Calculated properties

crystal; symmetry; theory; net moment [μB/formula unit]
LaMnSi; P4/nmm; PBE; 1.87
YPt4Al; Pmma; r2SCAN; 0.00
Ba₈Fe₈O₂₁; P1; r2SCAN+U; 0.00
BaCoO₂; P3₁21; r2SCAN+U; 0.00